Simulation summary

tetragonal Mg2Zn2SeTe3 (P-4m2) | r2SCAN | unit cell volume: 235.3 Å³ | number of formula units Z: 1 | volume per atom: 29.42 Å³
rhombohedral NbRuNiSi3 (R3m) | PBEsol | unit cell volume (hexagonal axes, 18 atoms): 268.8 Å³
CsCl-type CoAl | r2SCAN | unit cell volume: 22.45 Å³ | number of formula units Z: 1 | volume per atom: 11.23 Å³
C10H14AgNO6S (P21) | r2SCAN+rVV10 | unit cell volume (Z = 2): 613.1 Å³
hcp Er | vdW-DF3-opt2 | unit cell volume (2 atoms): 58.94 Å³
Cs2Pd3Se4 (Fmmm) | HSE06 | unit cell volume: 1090 Å³ | number of formula units Z: 4 | volume per atom: 30.29 Å³
monoclinic LiCu2TaSeS3 (Cm) | HSE06 | unit cell volume (16 atoms): 385.2 Å³ | volume per atom: 24.07 Å³
hexagonal ordered W0.25Mo0.75N (P6_3mc) | PBEsol | unit cell volume: 157.6 Å³ | number of atoms in the cell: 16 | volume per atom: 9.850 Å³
tetragonal LiFeO2 (I-42d) | HSE06 | unit cell volume (16 atoms): 176.0 Å³
trigonal HfZr2Se2S4 (P-3m1) | r2SCAN+rVV10 | unit cell volume (9 atoms): 212.6 Å³
monoclinic BaSi2O5 (C2/c) | r2SCAN0 | unit cell volume: 1450 Å³ | number of formula units Z: 12
monoclinic Sc6NiRu2Ir3 (C2/m) | MACE-MPA-0 (machine-learned potential) | unit cell volume: 395.7 Å³ | number of formula units Z: 2
trigonal CaZn7O8 (P3m1) | rigid-ion Morse (force field) | unit cell volume (Z = 1): 197.2 Å³
cubic ordered CoSn0.25Ge1.75 (P-43m) | HSE06 | unit cell volume (12 atoms): 180.0 Å³
monoclinic GaAl2N3 (Cm) | CHGNet 0.3.0 (machine-learned potential) | unit cell volume (Z = 4): 263.1 Å³
tetragonal CaLa2GeN (P4/mmm) | HSE06 | unit cell volume (Z = 1): 121.3 Å³
wadeite-type K2Si4O9 | r2SCAN | unit cell volume: 360.9 Å³ | number of formula units Z: 2 | volume per atom: 12.03 Å³
Pd2Pt3Ga (P63/mcm) | r2SCAN | unit cell volume (Z = 2): 179.2 Å³
monoclinic Nb2WReS8 (Pm) | r2SCAN+rVV10 | unit cell volume (Z = 2): 445.3 Å³
Cu16Cd7AlSn7MoTe24Se8 (Cm) | r2SCAN+rVV10 | unit cell volume: 3580 Å³ | number of formula units Z: 2
CsKPb2Br6 (P4/mmm) | PBEsol | unit cell volume: 404.7 Å³ | number of formula units Z: 1
cubic Mg2PdAg (Fm-3m) | PBEsol | unit cell volume: 265.0 Å³ | number of atoms in the cell: 16
orthorhombic PdPt2Ni9 (Cmmm) | PET-OMat-S (machine-learned potential) | unit cell volume (Z = 2): 289.8 Å³ | volume per atom: 12.08 Å³
monoclinic SrMg5Se6 (C2/m) | r2SCAN | unit cell volume: 531.9 Å³ | number of formula units Z: 2 | volume per atom: 22.16 Å³